Computed values

monoclinic Ag8Zn4Ga (C2/m, monoclinic)
functional: r2SCAN
ε1 at 633 nm: -17
optical dielectric constant (imaginary part, 633 nm): 12

cubic MgIrPtAl (F-43m, cubic)
functional: r2SCAN
unscreened Drude ħω_p: 5.51 eV
lowest plasmon energy ħω_pl: 19.53 eV
LSPR quality factor −ε′/ε″ (λ = 633 nm): 0.31
fraction of incident sunlight absorbed by an opaque specimen: 38 %
fraction of daylight transmitted by a 10-nm-thick film: 29 %
mean imaginary part of the interband dielectric function from 800 to 2500 nm: 31